Computed values

According to AMSET (on r2SCAN's bands), wurtsalt ZnZrN2 (space group P3m1) has a mobility of electrons in the photodiode of 30.4 cm²/(V s) and a mobility of holes in the photodiode of 120.3 cm²/(V s).
At the AMSET (on HSE06's bands) level, rhombohedral ordered Cd0.8Zn0.2Te (space group R3m) shows a mobility of electrons in the photodiode of 541.7 cm²/(V s) and a mobility of holes in the photodiode of 70.0 cm²/(V s).
According to AMSET (on r2SCAN's bands), monoclinic KSbP2S6 (space group P21) has a mobility of electrons in the photodiode of 1.4 cm²/(V s) and a mobility of holes in the photodiode of 4.4 cm²/(V s).
At the AMSET (on r2SCAN's bands) level, orthorhombic antimony trisulfide (Sb2S3) (space group Pnma) shows a mobility of electrons in the photodiode of 24.0 cm²/(V s) and a mobility of holes in the photodiode of 30.2 cm²/(V s).
At the AMSET (on r2SCAN's bands) level, xenotime erbium phosphate shows a mobility of electrons in the photodiode of 9.9 cm²/(V s) and a mobility of holes in the photodiode of 3.3 cm²/(V s).